Formula	Symmetry	Functional	Remark	Result
Mn7W(PO4)12	P1	r2SCAN+U	-	net magnetic moment 5.00 μB per formula unit
TcRbO$_{3}$	Pm$\bar{3}$m	r2SCAN	-	net moment per formula unit 0.00 μB
Al$_{3}$Be$_{2}$Cu$_{5}$Y$_{2}$	Pmmn	r2SCAN	-	net moment 0.00 μB/formula unit
BiAlB$_{2}$O$_{6}$	R$\bar{3}$	r2SCAN	-	total spin moment 0.00 μB per formula unit
Pu$_{2}$MgNa$_{3}$S$_{6}$	C2/m	r2SCAN	-	magnetic moment 9.0 μB per formula unit
K$_{2}$NiF$_{4}$ (potassium tetrafluoronickelate(II))	I4/mmm	revPBE+U	-	total spin moment 0.00 μB per formula unit
CoNi$_{6}$Ru$_{5}$	Immm	vdW-DF2	another spin order may be lower	total magnetic moment per formula unit 1.40 μB
NiMgLi$_{2}$O$_{4}$	P2/c	r2SCAN	-	magnetic moment per formula unit 0.00 μB